Computed values

compound; symmetry; case; theory; remark; result; observed
cubic HgGa7; Fm-3m; -; r²SCAN; without LO-TO splitting; highest zone-center phonon frequency 147 cm-1; -
Co3Cu; -; slab model of the (11-20) surface, about 7 Å thick ({110} on the underlying cubic axes), with Ag for the outermost Cu; AM05; -; work function 3.91 eV; -
monoclinic Tl2ReCl4F2; C2/m; -; r2SCAN+rVV10 shifted to the HSE06 gap; -; "onset of direct absorption at 1 per μm 2.86 eV; calculated onset above band gap 0.16 eV; onset of direct absorption at 10 per μm 4.41 eV; direct absorption at 589 nm 0.00 per μm; efficiency of an ideal solar cell 0.5 μm thick by direct absorption 3.8 %"; -
La12Co5S; C2/m; -; r2SCAN+rVV10; -; "mean Bader basin volume (La) 32.8 Å³; mean Bader basin volume (Co) 23.9 Å³; mean Bader basin volume (S) 25.8 Å³"; -
tetragonal hafnium oxide (HfO2); I4_1/amd; temperature: 300, grain: 20; Boltzmann equation in PET-MAD, on a structure that the potential relaxed and DFT didn't; -; "share of the lattice thermal conductivity that is tunnelling between modes at 300 K by the Boltzmann equation in a learned potential 2.41 %; share of the heat-carrying phonons' scattering that is by four-phonon collisions at 300 K by the Boltzmann equation in a learned potential 10.7 %; free path beyond which half of the heat is carried at 300 K by the Boltzmann equation in a learned potential 27.6 nm; lattice thermal conductivity along a at 300 K by the Boltzmann equation in a learned potential 15.83 W/(m K); lattice thermal conductivity along b at 300 K by the Boltzmann equation in a learned potential 15.83 W/(m K); lattice thermal conductivity along c at 300 K by the Boltzmann equation in a learned potential 7.62 W/(m K)"; HfO2 (monoclinic, P21/c): thermal conductivity = 1.14 W/(m K)
cubic InCoSb; F-43m; -; OFR2; -; formation energy -0.06 eV/atom; -
tetragonal LiCu2VS4; P-42m; -; HSE; -; calculated band gap 1.95 eV; -
GaAs0.8125P0.1875/Hg0.25Zn0.1875Mg0.5625S interface on GaAs(110); -; -; HSE06 + SOC; this method failed a lab check: barrier for electrons; electron barrier from the first layer into the second -0.373 eV; -
Bi(BF4)3; P63/m; interstitial H; r2SCAN with HSE06 band edges; -; "transition level above valence band (+1/0) 5.18 eV; transition level below conduction band (+1/0) 2.77 eV"; -
tetragonal CoZnGe; P4/nmm; -; r²SCAN; metallic, and in good metals electrons carry most of the heat; "bulk over shear modulus 2.20; longitudinal sound speed 5.19 km/s; transverse sound speed 2.76 km/s; mean sound speed 3.09 km/s; Debye temperature 384 K; minimum lattice thermal conductivity 1.0 W/(m K)"; -
trigonal SrNbAsO6; P312; -; r²SCAN; -; mean electron effective mass 0.79 m_e; -
orthorhombic YAuOS; P222_1; -; r²SCAN; -; "hole mass (along c) 0.98 m_e; hole mass (along a) 1.1 m_e; hole mass (along b) 3.3 m_e"; -
tetragonal Sr2NbMoO6; I4/m; -; r²SCAN; -; "largest atomic moment 1.36 μB; magnetisation 0.00 T; lead of parallel spins over the best other order -169 meV per magnetic atom"; -
triclinic La3AlCrSe7; P1; -; HSE; -; calculated band gap 1.76 eV; -
monoclinic Sc4Ir2In5; P2/m; -; r²SCAN; -; "permittivity at 633 nm (ε1) -3.8; permittivity at 633 nm (ε2) 17"; -
triclinic Na2H4Te2O7; P-1; positive charge carriers (holes); r2SCAN + SOC; -; "Seebeck coefficient at 900 K (doping 1e+18 per cm³) 798 μV/K; Seebeck coefficient at 900 K (doping 1e+19 per cm³) 599 μV/K; Seebeck coefficient at 900 K (doping 1e+20 per cm³) 401 μV/K; Seebeck coefficient at 900 K (doping 1e+21 per cm³) 202 μV/K"; -
K2MoOF5; I4mm; -; HSE; without LO-TO splitting; highest zone-center phonon frequency 994 cm-1; -
orthorhombic Cs4AgBr3; Cmmm; -; r²SCAN; -; r2SCAN gap without the coupling 2.41 eV; -
tetragonal Ca2NiPt3Sb4; P-4m2; -; r²SCAN; -; states at the Fermi level 0.48 per eV per atom; -
orthorhombic LaTiClF6; Pnma; -; r²SCAN; -; "shear modulus 30 GPa; Young's modulus 77 GPa"; -
rhombohedral CaFeSb2O6; R3; -; PET-OMat-S (machine-learned potential); -; volume 14.0 Å³/atom; -
monoclinic LiMgHgF6; C2/c; -; r²SCAN; -; "energy above hull 49 meV/atom; cohesive energy 3.51 eV/atom; density 5.38 g/cm³; formation energy with spin-orbit coupling -2.510 eV/atom"; -
tetragonal SrNiGe3; I4mm; Sb at infinite dilution; r²SCAN; "it replaces Ge; with a chemical potential of -0.12 eV for the replaced atom"; heat of solution from its element 0.03 eV; -
orthorhombic Sr2ZnBiSb; Cmc2_1; -; r2SCAN+rVV10; -; "shear modulus 20.5 GPa; Young's modulus 51.6 GPa; Poisson ratio 0.26; density 5.87 g/cm³; hydrostatic bulk modulus 32.5 GPa; universal anisotropy index 1.3"; -